Computed values

Formula, Space group, Theory, B0 [GPa]
CsLiCdP₂O₇, Pmc2₁, r²SCAN, 50